Crystal, Space group, Theory, Unscreened Drude plasma energy [eV], Smallest principal Drude plasma energy ħω_p [eV], Lowest bulk plasmon energy [eV], Plasmonic FOM (−Re ε/Im ε) at 633 nm, Solar absorptivity of the opaque material [%], Visible light transmittance of a 10 nm film [%]
Ca1 In6 Mg6, "Immm, No. 71", r2SCAN meta-GGA, 4.88, 4.15, 11.28, 0.78, 23, 14
La1 Ni2 Zn1, "Pmmn, No. 59", r2SCAN meta-GGA, 3.75, 2.19, 12.11, 0.12, 38, 24